Calculated properties

Formula & Symmetry & Method & Isochoric heat capacity (50 K) [J/(mol K)] & Isochoric heat capacity (100 K) [J/(mol K)] & Isochoric heat capacity (200 K) [J/(mol K)] & Isochoric heat capacity (298 K) [J/(mol K)] & Isochoric heat capacity (600 K) [J/(mol K)] & Isochoric heat capacity (1000 K) [J/(mol K)] \\
\hline
La2YAgS5 & Cmc21, no. 36 & r²SCAN & 68.4 & 138.6 & 194.4 & 209.7 & 220.5 & 223.2 \\
SmCo3Ga2 & P6/mmm, no. 191 & r²SCAN & 42.6 & 97.8 & 132.6 & 141.6 & 147.6 & 148.8 \\
Fe2(SeO3)3 & P63/m & r2SCAN+U & 49 & 119 & 214 & 265 & 321 & 339 \\
ScCr6Ge6 & Amm2, no. 38 & r²SCAN & 68 & 185 & 276 & 300 & 318 & 322 \\
YB4 & P4/mbm, no. 127 & r²SCAN & 6.5 & 21.0 & 48.5 & 71.5 & 104.5 & 116.5 \\
ordered Ge0.125Si0.875 & P-43m, no. 215 & r²SCAN & 2.7 & 8.0 & 16.2 & 20.1 & 23.6 & 24.4 \\
Pt2S3 & R-3m, no. 166 & r2SCAN+rVV10 & 23.0 & 56.5 & 96.5 & 110.5 & 121.0 & 123.5 \\
BaAl2S4 & P4/nbm, no. 125 & r2SCAN+rVV10 & 38.5 & 82.6 & 130.9 & 151.2 & 168.0 & 172.2 \\
Ba2AgF8 & Immm, no. 71 & r²SCAN & 70 & 147 & 219 & 244 & 266 & 272 \\
CaRuO4 & Pbcn, no. 60 & r²SCAN & 19.2 & 50.4 & 91.8 & 114.0 & 138.0 & 145.2 \\
RhB & P63/mmc, no. 194 & r²SCAN & 5.2 & 16.6 & 31.8 & 39.6 & 46.8 & 48.8 \\
ZrWO4 & I41/amd, no. 141 & r2SCAN+U & 12.6 & 39.0 & 84.6 & 111.0 & 138.0 & 145.2 \\
TaFeSi & Pnma, no. 62 & r²SCAN & 13.5 & 34.8 & 57.0 & 65.4 & 72.3 & 73.8 \\
CrW2Te2Se4 & Pc & r2SCAN+rVV10 & 62.1 & 138.6 & 195.3 & 210.6 & 220.5 & 223.2 \\
C16H10ClN3O2Zn & P21/m, no. 11 & r2SCAN+rVV10 & 73 & 142 & 238 & 323 & 531 & 660 \\
MgMn3Se4 & Pmn21, no. 31 & r2SCAN+rVV10 & 68.0 & 128.0 & 174.4 & 187.2 & 196.8 & 198.4 \\